Simulation summary

## BaGa2Sb2O7 in C2
the Bethe-Salpeter equation for an X-ray absorption spectrum (on r²SCAN's bands) results
remark: at one of O's 4 sites
BSE-calculated cross-section σ at the first peak of the oxygen K-edge NEXAFS spectrum: 1.68 Mb